Computed values

RhTi4Al5 in P4/mmm was studied in r²SCAN, where its conventional cell volume (Z = 1) equals 155.9 Å³.

Within HSE, Zn2SiO4 in Pnma is found to have a conventional cell volume (28 atoms) of 297.6 Å³ and a volume per atom of 10.63 Å³.